Computed values

We ran r2SCAN+rVV10 with HSE06 band edges on a Sn-on-Ca antisite in CaCdSn$_{2}$Se$_{4}$ (calcium cadmium tin selenide) in P2/m (defect formation energy minimized over growth conditions) (remark: further charges may be stable) and found that its formation energy with Fermi level at valence band top (charge +2) is 0.74 eV, its formation energy with Fermi level at valence band top (charge +1) is 0.62 eV and its formation energy with Fermi level at valence band top (charge 0) is 0.47 eV.

When Sc$_{6}$SnBi$_{2}$Te$_{3}$ (scandium tin bismuth telluride) in C2/m is calculated with r2SCAN+rVV10, the permittivity at 633 nm (ε1) is 6.6 and the permittivity at 633 nm (ε2) is 12.

We ran r2SCAN+rVV10 on Cs$_{2}$Rb$_{3}$Br$_{3}$F$_{2}$ in I4/mmm and found that its hole mass (in the ab plane) is 4.2 m_e and its hole mass (along c) is 48 m_e.

We ran r2SCAN with HSE06 band edges on a Si atom occupying a B lattice site in Cd$_{2}$B$_{2}$O$_{5}$ in P-1 (2i site at (0.33, 0.33, 0.66)) and found that its transition level above valence band (+1/-1) is 3.97 eV and its transition level below conduction band (+1/-1) is 0.39 eV.